Simulation summary

formula  symmetry  functional  result
cubic Sc-Pd-Al compound Sc₄PdAl  F4̄3m  DFT (r2SCAN)  saturation magnetisation μ_0M_s 0.079 T; spin polarization ratio at the Fermi level 39 %
Na4InPu3S8  R-3m  DFT (r2SCAN)  saturation magnetisation μ_0M_s 0.47 T; spin polarization ratio at the Fermi level 93 %
SrY5In3  P63/mcm  DFT (r2SCAN)  saturation magnetisation μ_0M_s 0.077 T; spin polarization ratio at the Fermi level 58 %
orthorhombic Co-Rh compound Co₃Rh  Pmmn  DFT (r2SCAN)  saturation magnetisation μ_0M_s 1.62 T; spin polarization ratio at the Fermi level -62 %
Li2MnNpO6  R3  DFT (r2SCAN)  saturation magnetisation μ_0M_s 0.45 T
monoclinic calcium plutonium titanium oxide (Ca₃PuTi₄O₁₂)  Pm  r2SCAN+U  saturation magnetisation μ_0M_s 0.20 T; spin polarization ratio at the Fermi level -96 %
monoclinic Fe₂(PO₄)Cl  C2/c  r2SCAN+U  saturation magnetisation μ_0M_s 0.21 T
Cs3MnO4  Imm2  r2SCAN+U  saturation magnetisation μ_0M_s 0.12 T
Li3Ni2PtO6  C2/m  r2SCAN+U  saturation magnetisation μ_0M_s 0.32 T; spin polarization ratio at the Fermi level 100 %
PbPuO4  Pbcm  r2SCAN+U  saturation magnetisation μ_0M_s 0.26 T
triclinic barium copper ruthenium oxide (BaCuRuO₅)  P1̄  DFT (r2SCAN)  saturation magnetisation μ_0M_s 0.11 T; spin polarization ratio at the Fermi level 100 %
tetragonal copper iron bromide (Cu₂FeBr₄)  I4̄2m  r2SCAN+U+rVV10  saturation magnetisation μ_0M_s 0.27 T
tetragonal europium nickel aluminum silicide (EuNiAl₄Si₂)  P4/mmm  DFT (r2SCAN)  saturation magnetisation μ_0M_s 0.59 T; spin polarization ratio at the Fermi level 22 %
VF3  P21/c  r2SCAN+U  saturation magnetisation μ_0M_s 0.45 T
rhombohedral La-Am compound La₂Am  R3̄m  DFT (r2SCAN)  saturation magnetisation μ_0M_s 0.79 T; spin polarization ratio at the Fermi level 9 %
CsPuCl5  C2/c  r2SCAN+rVV10  saturation magnetisation μ_0M_s 0.21 T
WP2O7  P21  r2SCAN+U  saturation magnetisation μ_0M_s 0.17 T
hexagonal Sr-La-Sn compound SrLa₅Sn₃  P6₃/mcm  DFT (r2SCAN)  saturation magnetisation μ_0M_s 0.14 T; spin polarization ratio at the Fermi level -21 %
tetragonal bismuth iron protactinium oxide (BiFe₂PaO₈)  I4̄m2  r2SCAN+U  saturation magnetisation μ_0M_s 0.001 T; spin polarization ratio at the Fermi level 88 %
La12Cu5In  Immm  DFT (r2SCAN)  saturation magnetisation μ_0M_s 0.013 T; spin polarization ratio at the Fermi level -3 %
cubic Cr-Fe-Pt compound CrFe₄Pt  F4̄3m  DFT (r2SCAN)  saturation magnetisation μ_0M_s 1.10 T; spin polarization ratio at the Fermi level -48 %
monoclinic cerium silver bromide (CeAgBr₄)  P2/m  r2SCAN+rVV10  saturation magnetisation μ_0M_s 0.062 T
Ce3FeInS7  P63  DFT (r2SCAN)  saturation magnetisation μ_0M_s 0.084 T
orthorhombic copper palladium platinum oxide (CuPd₂PtO₆)  Cmmm  DFT (r2SCAN)  saturation magnetisation μ_0M_s 0.093 T; spin polarization ratio at the Fermi level -36 %